Calculated properties

Crystal; Symmetry; Functional; Volume of the conventional unit cell [Å³]; Number of formula units Z; Volume per atom [Å³]
C3Se8; #2; r2SCAN+D3(BJ); 521.2; 2; 23.69